DFT results

At the GGA-PBEsol level, EuB6 (Pm-3m) (remark: in its own antiferromagnetic order) shows a net magnetic moment of 0.00 μB/formula unit.

According to r²SCAN, Sc2Ni3Sn2 (R3m) has a net magnetic moment of 0.00 μB/formula unit.

At the r²SCAN level, LiRh2O4 (Fd-3m) shows a net magnetic moment of 1.00 μB/formula unit.

At the r²SCAN level, Sr5Ti5O13 (P-1) shows a net magnetic moment of 4.00 μB/formula unit.

According to HSE06, ZrMnZn3Hg (R3m) (remark: another spin order may be lower) has a net magnetic moment of 1.90 μB/formula unit.

At the HSE06 level, Mg2Ru3O8 (C2/m) (remark: other calculations of this phase find no net moment) shows a net magnetic moment of 4.00 μB/formula unit.

According to PBEsol+U, ScCrFeCoO6 (#146) (remark: another spin order may be lower) has a net magnetic moment of 12.0 μB/formula unit.

At the r²SCAN level, cubic double perovskite Sr2AlSbO6 shows a net magnetic moment of 0.00 μB/formula unit.

At the r²SCAN level, Li3CaSbO5 (#2) shows a net magnetic moment of 0.00 μB/formula unit.

At the LDA level, CoNi3 (R-3m) shows a net magnetic moment of 3.36 μB/formula unit.

At the HSE06 level, TcAs4 (#15) shows a net magnetic moment of 0.00 μB/formula unit.

According to r²SCAN+U, Li4CuNi3(PO4)4 (#6) has a net magnetic moment of 1.00 μB/formula unit.

At the r²SCAN level, Mg3Ni2H12 (#115) shows a net magnetic moment of 0.00 μB/formula unit.

According to r²SCAN, CoAl35As36 (P-3m1) has a net magnetic moment of 0.00 μB/formula unit.

According to r²SCAN, Ba3Mg4Ag4 (#71) has a net magnetic moment of 0.00 μB/formula unit.

At the r²SCAN level, Hf2Co2Ir2ZnIn (#115) shows a net magnetic moment of 0.00 μB/formula unit.

According to r²SCAN, Mn2RhSi (#119) has a net magnetic moment of 0.00 μB/formula unit.

According to r²SCAN+U, NaCa2Mn2V3O12 (#142) has a net magnetic moment of 0.00 μB/formula unit.

At the PBEsol+SOC level, NiCu2Mn2O6 (#146) (remark: another spin order may be lower) shows a net magnetic moment of 2.00 μB/formula unit.

At the r²SCAN+rVV10 level, CaMg3Ni2H8 (#15) shows a net magnetic moment of 0.00 μB/formula unit.

At the r²SCAN+U level, Mn2OF5 (P1) shows a net magnetic moment of 7.00 μB/formula unit.

At the r²SCAN level, RuIrSb2Te2 (#4) shows a net magnetic moment of 0.00 μB/formula unit.

At the LDA level, HfMn3Fe3Si4Ge2 (#1) (remark: not the ground state) shows a net magnetic moment of 7.89 μB/formula unit.

According to HSE06, Eu3La3Ga2O10 (#42) (remark: another spin order may be lower) has a net magnetic moment of 20.00 μB/formula unit.

At the GGA-PBE level, RbNdSe2 (#166) (remark: 4f moments left out) shows a net magnetic moment of 0.00 μB/formula unit.

At the r²SCAN level, Sr2YNi3O8 (#123) (remark: another spin order may be lower) shows a net magnetic moment of 2.98 μB/formula unit.

According to HSEsol, HfOS (P4/nmm) has a net magnetic moment of 0.00 μB/formula unit.

According to PBE+U, Cr2SbO6 (P42/mnm) has a net magnetic moment of 5.00 μB/formula unit.

According to r²SCAN, L10 NiPd (P4/mmm) has a net magnetic moment of 1.17 μB/formula unit.

According to r²SCAN, Y2Ni2Sn (Immm) has a net magnetic moment of 0.00 μB/formula unit.

According to revPBE, MoBr3 (Pmmn) (remark: it relaxed far from the starting structure; in its own antiferromagnetic order) has a net magnetic moment of 0.00 μB/formula unit.

According to HSE06, Pb5Ta4O15 (#5) has a net magnetic moment of 0.00 μB/formula unit.